Calculated properties

Fe$_{7}$O$_{4}$(PO$_{4}$)$_{4}$ [P$\bar{1}$, triclinic]
functional: r2SCAN+U
formation energy: -2.08 eV atom⁻¹